Simulation summary

| compound | symmetry | system | method | remark | result |
|---|---|---|---|---|---|
| LiLa<sub>2</sub>Cr<sub>3</sub>O<sub>6</sub>(CO<sub>3</sub>)<sub>2</sub> | P-1, no. 2 | - | r²SCAN | - | incompressibility 84 GPa |
| GaMo4S8 | R3m | neutral S vacancy, site 3a at 0 0 0.14, S-rich | r²SCAN | - | formation energy E<sub>f</sub> 3.37 eV |
| fluorite-type ThO<sub>2</sub>(111)–K(110) interface | - | - | r2SCAN+rVV10 | - | interface distance d<sub>int</sub> 2.90 Å |
| CaSi(BO3)2 | R-3 | interstitial O, in the growth that favours it most | r2SCAN with HSE06 band edges | - | formation energy ΔE<sub>f</sub> with the Fermi level at the center of the bandgap 2.77 eV |
| HgGa<sub>4</sub>P<sub>4</sub>Te | R3m, no. 160 | - | HSE06 | - | theoretical smallest valence-to-conduction band gap at the same k-point 0.376 eV |
| FeCrN<sub>2</sub> | I-42d, no. 122 | - | r²SCAN | - | mean Bader effective charge Q<sub>B</sub> of Fe 1.32 e; mean Bader effective charge Q<sub>B</sub> of Cr 1.62 e; mean Bader effective charge Q<sub>B</sub> of N -1.47 e |
| sodium hexafluoroplatinate | P321, no. 150 | conduction electrons | HSE06 with spin–orbit coupling | The electrons are so heavy that they may hop rather than move in bands, which the calculation assumes | maximum S²σ/τ at 300 K 3.6 ×10¹⁰ W/(m K² s); maximum S²σ/τ at 600 K 2.7 ×10¹⁰ W/(m K² s); maximum S²σ/τ at 900 K 2.0 ×10¹⁰ W/(m K² s) |
| Sc<sub>2</sub>Se<sub>2</sub>S | C2/m, no. 12 | bromine on the selenium site (Br<sub>Se</sub>), in the growth that favours it most | r2SCAN with HSE06 band edges | - | defect formation energy ΔH<sub>D</sub>,q (q = +1, E<sub>F</sub> = E<sub>V</sub>) -0.90 eV; defect formation energy ΔH<sub>D</sub>,q (q = 0, E<sub>F</sub> = E<sub>V</sub>) 0.62 eV |
| V<sub>2</sub>O<sub>3</sub>F | Cmcm, no. 63 | - | r2SCAN+U | - | vibrational contribution to the free energy at 50 K 72 meV/atom; vibrational contribution to the free energy at 100 K 71 meV/atom; vibrational contribution to the free energy at 200 K 65 meV/atom; vibrational contribution to the free energy at 298 K 51 meV/atom; vibrational contribution to the free energy at 600 K -25 meV/atom; vibrational contribution to the free energy at 1000 K -181 meV/atom |
| BaSi<sub>2</sub>O<sub>2</sub>N<sub>2</sub> | Pbcn, no. 60 | - | r²SCAN | has imaginary modes | total (electronic + ionic) dielectric constant 19.2 |
| CsSr(CO<sub>3</sub>)<sub>2</sub> | C2/c, no. 15 | - | r²SCAN | - | average Bader volume per Cs atom 35.4 Å^3; average Bader volume per Sr atom 17.3 Å^3; average Bader volume per C atom 3.2 Å^3; average Bader volume per O atom 17.8 Å^3 |
| Pb<sub>2</sub>EuAl<sub>3</sub>O<sub>8</sub> | Pn-3m, no. 224 | - | r²SCAN | - | incompressibility 103 GPa |